Compound & Space group & Method & Phonon-limited resistivity at 300 K along the best direction in r2SCAN [μΩ cm] & Ratio of the highest to the lowest resistivity by direction in r2SCAN & Phonon-limited resistivity at 77 K by Ziman's formula in r2SCAN [μΩ cm] & Rise of the phonon-limited resistivity with temperature at 300 K in r2SCAN [% per K] & Drude lifetime of the electrons at 300 K in r2SCAN [fs] & Plasma energy in r2SCAN [eV] \\
\hline
Mg6Pd3Sn & P4/mmm & r2SCAN meta-GGA & 8.43 & 1.13 & 1.68 & 0.352 & 12.7 & 6.62 \\
Ni₃ZnInGa & P6̄m2 & r2SCAN meta-GGA & 4.41 & 5.93 & 1.65 & 0.359 & 19.2 & 5.08 \\